Simulation summary

Compound & Symmetry & Method & Result \\
\hline
tetragonal Sc$_4$TiGa$_5$ & P4/mmm & r²SCAN & density of states at the Fermi energy 0.35 per eV per atom \\
rhombohedral BaAg$_2$Sn & R-3m & r²SCAN & interband part of Im ε(ω) at a photon energy of 0.5 eV 15; interband part of Im ε(ω) at a photon energy of 0.75 eV 35; interband part of Im ε(ω) at a photon energy of 1 eV 21; interband part of Im ε(ω) at a photon energy of 1.25 eV 18; interband part of Im ε(ω) at a photon energy of 1.5 eV 17; interband part of Im ε(ω) at a photon energy of 2 eV 12 \\
tetragonal Ta$_3$Nb$_2$Fe$_2$ & I4/mmm & r²SCAN & unscreened Drude plasma frequency ħω_p 4.16 eV; minimum unscreened plasma energy over polarizations 2.81 eV; lowest plasmon excitation energy 20.92 eV; plasmonic quality factor −ε$_1$/ε$_2$ at 633 nm 0.14; opaque-surface solar absorptance α$_{sol}$ 34 %; VLT (10 nm film) 16 % \\
monoclinic HfZrTiTe$_6$ & Cm & mBEEF & density of states within about 0.2 eV of the Fermi energy 0.283 states/eV per atom \\